Computed values

vanadium oxydifluoride (VOF2) [Cc] by r2SCAN+U+rVV10 → total spin moment 0.00 μB/formula unit
CaCu5-type YCu5 [P6/mmm] by revTPSS → total spin moment 0.00 μB/formula unit